Compound; Symmetry; Method; Colour CIELAB (L*); Colour CIELAB (a*); Colour CIELAB (b*); Colour CIELAB (C*)
PtZn2Ga8; C2/m; r2SCAN; 87; 0.00; 0.00; 0.00
Nb15Rh; Pm-3m; r2SCAN; 83; 2; 3; 3
LaSc5Zn4; P4/mmm; r2SCAN; 79; 0.00; 3; 3
CaLaRu2Ge2; P4mm; r2SCAN; 75; 3; 6; 7
Mg3Ag3Zn2Ga; P-62m; r2SCAN; 88; -4; -3; 4
NaCl-type HoBi; -; r2SCAN+rVV10; 70; 0.00; 0.00; 0.00
Ba2CuAgAu6; C2/m; r2SCAN; 78; 1; 7; 7
Sr2AuIn7; P-4m2; r2SCAN; 82; 3; -3; 4